Computed values

Ag2GeF8 (space group C2/m, no. 12) | r2SCAN+rVV10 and HSE06 | low-frequency dielectric constant 7.5
AuAsO2 (space group P2_1/m, no. 11), +0.8% biaxial strain parallel to (001) | r2SCAN meta-GGA (remark: doubtful: this method may have relaxed the cell to another structure than the given one) | low-frequency dielectric constant 13.6
ZnAl2Te4 (zinc aluminum telluride) (space group P-42m, no. 111) | r2SCAN and r2SCAN+rVV10 | low-frequency dielectric constant 9.9
K2AgBi (space group Cmcm, no. 63) | r2SCAN and r2SCAN+rVV10 | low-frequency dielectric constant 11.6